First-principles data

MACE-MPA-0 (machine-learned potential) predicts that Tl₆AsPO₈ (No. 143) has a unit cell volume of 375.1 Å³ and a number of formula units Z of 1.

DFT-PBEsol gives NbV₂Sn₆ (No. 21) a cell volume (18 atoms) of 350.4 Å³.

PET-OMat-S (machine-learned potential) gives Cd₅S₂Se₂Te (No. 160) a unit cell volume (hexagonal axes) of 887.0 Å³ and a number of formula units Z of 3.

HISS gives Ag₃Te₂ (No. 164) a volume of the conventional unit cell (5 atoms) of 124.4 Å³.

r2SCAN+rVV10 gives LiPuCl₅ (No. 15) a cell volume (Z = 4) of 800.5 Å³.

PET-OMAD-S (machine-learned potential) gives Cr3Ge (Pm-3n) a volume of the unit cell of 92.80 Å³ and a number of atoms in the cell of 8.

DFT-HSE06 predicts that KMg4As3 (R-3m) has a cell volume (hexagonal axes) of 605.8 Å³ and a number of atoms in the cell of 24.

rev-vdW-DF2 gives CaIrSn₂ (No. 63) a volume of the conventional unit cell of 355.7 Å³ and a number of formula units Z of 4.

LAK predicts that barium indium tantalate (Ba₂InTaO₆) (No. 225) has a conventional cell volume of 589.1 Å³ and a number of atoms in the cell of 40.

vdW-DF3-opt1 predicts that Sc₅GaN₆ (No. 47) has a unit cell volume of 131.4 Å³ and a number of atoms in the cell of 12.

DFT-HSE06 gives Ca₂LaFe₂GaO₈ (No. 26) a volume of the conventional unit cell (Z = 2) of 342.4 Å³.

DFT-r2SCAN predicts that L10 MnPd (No. 123) has a volume of the conventional unit cell (2 atoms) of 29.38 Å³.

DFT-PBEsol predicts that Sn₅Se₄Te (No. 71) has a unit-cell volume (20 atoms) of 544.8 Å³.

DFT-r2SCAN gives Tb₂Ni₁₂As₇ (No. 174) a volume of the conventional unit cell (Z = 1) of 284.8 Å³.

r2SCAN+U predicts that HfTi₃O₅ (No. 6) has a unit cell volume (Z = 2) of 197.3 Å³.

DFT-r2SCAN gives Y₃ScSn₂C (No. 71) a unit cell volume (14 atoms) of 344.4 Å³.

DFT-PBE gives filled skutterudite LaFe₄As₁₂ a unit cell volume (Z = 2) of 584.5 Å³.

DFT (LDA) gives SrAlBi₂ (No. 123) a volume of the conventional unit cell (Z = 1) of 110.2 Å³.

DFT-r2SCAN predicts that Ni₁₆OS₁₅ (No. 187) has a unit cell volume of 439.0 Å³, a number of formula units Z of 1 and a volume per atom of 13.72 Å³.

DFT-r2SCAN predicts that Sc3Pt4Al4 (Immm) has a volume of the conventional unit cell (22 atoms) of 383.5 Å³.

rigid-ion Morse (force field) gives Li₆ZnO₄ (No. 137) a unit cell volume (22 atoms) of 199.6 Å³.

PET-MAD-S 1.6+D3(BJ) (machine-learned potential) gives C₅As₄ (No. 161) a volume of the conventional unit cell (hexagonal axes) of 1189 Å³ and a number of atoms in the cell of 54.

DFT-r2SCAN predicts that Sc2Mg3Co3 (P-3m1) has a unit-cell volume (Z = 5) of 693.6 Å³.

DFT-r2SCAN predicts that SrCu2Sb2 (C2/m) has a unit cell volume of 227.0 Å³ and a number of formula units Z of 2.